Crystal & Functional & Remark & Theoretical bandgap energy with band tails omitted [eV] \\
\hline
a-Ge$_{39}$Se$_{24.4}$S$_{36.6}$ & HSE06 hybrid DFT & a learned potential made the glass & 2.463 \\